DFT results

MnNi3 [P4/mmm] by DFT (PBEsol) => unit cell volume 43.26 Å³, number of atoms in the cell 4, volume per atom 10.81 Å³
HfMn₃Fe₃Si₄Ge₂ [#1] by DFT (PBEsol) (remark: not the ground state) => unit cell volume 162.2 Å³, number of atoms in the cell 13
MgV2Cl6 [R3] by r2SCAN+U => unit cell volume (hexagonal axes) 590.0 Å³, number of atoms in the cell 27
Sr2Cd2SiGe [P4mm] by r2SCAN meta-GGA => unit cell volume 156.3 Å³, number of formula units Z 1
ZrSiC₂ [#8] by r2SCAN meta-GGA => unit cell volume (16 atoms) 198.5 Å³
W₂RuCo₂Si₄ [#156] by OFR2 => unit cell volume 128.9 Å³, number of atoms in the cell 9
LiCd₂ScTe₄ [#121] by r2SCAN meta-GGA => unit cell volume 548.2 Å³, number of formula units Z 2
ordered Hf₀.₇₅Zr₀.₂₅Fe₂ [#160] by DFT (PBEsol) => unit cell volume (hexagonal axes, 36 atoms) 491.1 Å³